Compound; Symmetry; Functional; Hole Fröhlich coupling constant; Fröhlich coupling constant αe
Pb3ZrTi2O9; Cm; r²SCAN; 2.0; 2.9